DFT results

Compound & Space group & Case & Method & Remark & Result \\
\hline
KLi$_{2}$AsSe$_{4}$ & I$\bar{4}$2m & Mo$_\text{As}$ & r²SCAN+rVV10 with HSE06 band edges & further charges may be stable & unpaired electrons (charge +1) 0.00; unpaired electrons (charge 0) 1 \\
CdGeN2 & I-42d & interstitial N & r²SCAN with HSE06 band edges & further charges may be stable & unpaired electrons (charge +3) 0.00; unpaired electrons (charge +2) 1; unpaired electrons (charge +1) 2; unpaired electrons (charge 0) 1 \\